First-principles data

crystal; symmetry; theory; remark; direction-averaged hole mass m_h (harmonic mean) [m_e]
K2PdSe2; Cmc21; r²SCAN; doubtful; 1.608
Ag3Hg2In3Se8; P-4; HISS; -; 0.238